## AlHfTe in P4/nmm
DFT (r2SCAN) results
unit cell volume: 131.4 Å³
number of formula units Z: 2

## Ti3Sn in Cmcm
DFT (PBE) results
unit cell volume: 287.7 Å³
number of atoms in the cell: 16

## Pd5Se4 in P21/c
PET-OMAD-S (machine-learned potential) results
unit cell volume (Z = 2): 327.9 Å³

## Cs2Na in P63/mmc
r2SCAN+rVV10 results
unit cell volume (6 atoms): 539.6 Å³
volume per atom: 89.94 Å³